{"compound": "Mg3AsN", "space_group": "P4/mbm, no. 127", "system": "valence-band holes", "method": "HSE06+SOC", "thermopower S with 1e+18 carriers/cm³ at 600 K [μV K⁻¹]": 553, "thermopower S with 1e+19 carriers/cm³ at 600 K [μV K⁻¹]": 358, "thermopower S with 1e+20 carriers/cm³ at 600 K [μV K⁻¹]": 183, "thermopower S with 1e+21 carriers/cm³ at 600 K [μV K⁻¹]": 82}